First-principles data

Within r2SCAN, ZnAlAsS [Pmn21] is found to have a cell volume V (8 atoms) of 169.5 Å³. Within r2SCAN, Ti3Zn3C [Fd-3m] is found to have a unit cell volume of 1520 Å³ and a number of formula units Z of 16.